Computed values

r2SCAN+rVV10 run on HgBeF4 [Fddd] finished: unit cell volume = 589.4 Å³, number of formula units Z = 8, volume per atom = 12.28 Å³
PET-MAD-S 1.6+D3(BJ) (machine-learned potential) run on Ge3N4 [I-43d] finished: unit cell volume (28 atoms) = 312.0 Å³
r2SCAN+rVV10 run on BrGaI3Na [P2_12_12_1, no. 19] finished: unit cell volume = 875.5 Å³, number of atoms in the cell = 24
r2SCAN meta-GGA run on Ga4InIrY [P4/mmm, no. 123] finished: unit cell volume = 132.9 Å³, number of atoms in the cell = 7
r2SCAN meta-GGA run on Mg2VN3 [C2/c] finished: unit cell volume (24 atoms) = 267.1 Å³
DFT (PBEsol) run on CsKAu2F8 [Imm2] finished: unit cell volume = 429.3 Å³, number of formula units Z = 2
r2SCAN meta-GGA run on PtScSi3 [Cmmm, no. 65] finished: unit cell volume = 338.0 Å³, number of atoms in the cell = 20, volume per atom = 16.90 Å³
DFT (PBEsol) run on AuNiPt4 [P4/mmm, no. 123] finished: unit cell volume = 87.60 Å³, number of formula units Z = 1